Computed values

[r2SCAN meta-GGA] V4ZnGaC2 [P-6m2]: energy above hull = 3 meV/atom, cohesive energy = 5.29 eV/atom, states at Fermi level = 0.51 per eV per atom, unenhanced Sommerfeld coefficient = 9.60 mJ/(mol K²), density = 6.38 g/cm³
[r2SCAN meta-GGA] ZrZnGa [Pnma]: energy above hull = 0.0 meV/atom, cohesive energy = 3.89 eV/atom, states at Fermi level = 0.31 per eV per atom, unenhanced Sommerfeld coefficient = 2.22 mJ/(mol K²), density = 7.36 g/cm³
[r2SCAN meta-GGA] YbCoGeH [No. 129]: energy above hull = 0.0 meV/atom, cohesive energy = 3.83 eV/atom, states at Fermi level = 1.07 per eV per atom, unenhanced Sommerfeld coefficient = 10.12 mJ/(mol K²), density = 9.17 g/cm³, formation energy with spin-orbit coupling = -0.605 eV/atom
[r2SCAN meta-GGA] LaPdZnGe2 [I-4m2]: energy above hull = 0.0 meV/atom, cohesive energy = 4.22 eV/atom, states at Fermi level = 0.24 per eV per atom, unenhanced Sommerfeld coefficient = 2.80 mJ/(mol K²), density = 7.83 g/cm³
[r2SCAN meta-GGA] Zr₅Sb [No. 12]: energy above hull = 92 meV/atom, cohesive energy = 5.46 eV/atom, states at Fermi level = 0.97 per eV per atom, unenhanced Sommerfeld coefficient = 13.74 mJ/(mol K²), density = 7.03 g/cm³, formation energy with spin-orbit coupling = -0.292 eV/atom
[r2SCAN meta-GGA] V₉Au₂Al [No. 47]: energy above hull = 21 meV/atom, cohesive energy = 4.53 eV/atom, states at Fermi level = 0.99 per eV per atom, unenhanced Sommerfeld coefficient = 27.8 mJ/(mol K²), density = 8.47 g/cm³, formation energy with spin-orbit coupling = -0.178 eV/atom
[r2SCAN meta-GGA] CeZnGa [No. 194]: energy above hull = 18 meV/atom, cohesive energy = 3.32 eV/atom, states at Fermi level = 0.32 per eV per atom, unenhanced Sommerfeld coefficient = 2.25 mJ/(mol K²), density = 6.88 g/cm³
[r2SCAN meta-GGA] Li₄Pt [No. 87]: energy above hull = 12 meV/atom, cohesive energy = 2.75 eV/atom, states at Fermi level = 0.25 per eV per atom, unenhanced Sommerfeld coefficient = 3.00 mJ/(mol K²), density = 5.07 g/cm³, formation energy with spin-orbit coupling = -0.328 eV/atom
[r2SCAN meta-GGA] Pd3Pt2Bi2 [C2/m]: energy above hull = 72 meV/atom, cohesive energy = 4.18 eV/atom, states at Fermi level = 0.59 per eV per atom, unenhanced Sommerfeld coefficient = 9.66 mJ/(mol K²), density = 14.09 g/cm³, formation energy with spin-orbit coupling = -0.068 eV/atom
[r2SCAN meta-GGA] V₂FeGa [No. 216]: energy above hull = 41 meV/atom, cohesive energy = 4.40 eV/atom, states at Fermi level = 0.12 per eV per atom, unenhanced Sommerfeld coefficient = 1.12 mJ/(mol K²), density = 7.28 g/cm³
[r²SCAN+rVV10] Ba₃MnPuS₆ [No. 167]: energy above hull = 0.0 meV/atom, cohesive energy = 5.03 eV/atom, states at Fermi level = 0.38 per eV per atom, unenhanced Sommerfeld coefficient = 10.0 mJ/(mol K²), density = 5.29 g/cm³, formation energy with spin-orbit coupling = -2.104 eV/atom
[r2SCAN meta-GGA] Y₃RuAg₂ [No. 123]: energy above hull = 10 meV/atom, cohesive energy = 4.43 eV/atom, states at Fermi level = 0.62 per eV per atom, unenhanced Sommerfeld coefficient = 8.82 mJ/(mol K²), density = 7.24 g/cm³